Simulation summary

At the SG4 level, AuCa2N (Cmcm, No. 63) shows an energy of formation of -0.73 eV per atom. According to r2SCAN+U, Fe2O2(TeO3) (P21/c) has an energy of formation of -1.50 eV per atom. At the DFT (r2SCAN) level, Au4BiIn2Sb2Sn3 (I-42m, No. 121) shows an energy of formation of -0.05 eV per atom. According to MACE-MPA-0 (machine-learned potential), S2Sc2Te (Immm, No. 71) has an energy of formation of -1.68 eV per atom. At the LAK level, GeTa (F-43m, No. 216) shows an energy of formation of 1.01 eV per atom. According to hybrid DFT (HSE06), YZnBC (P4/nmm) has an energy of formation of -0.33 eV per atom. At the hybrid DFT (HSE06) level, Al2As2GaSb (Imm2, No. 44) (remark: doubtful: it includes the strain energy of another functional's geometry) shows an energy of formation of -0.46 eV per atom. According to PET-OMAD-S (machine-learned potential), AlCu4Pt (F-43m, No. 216) has an energy of formation of -0.18 eV per atom.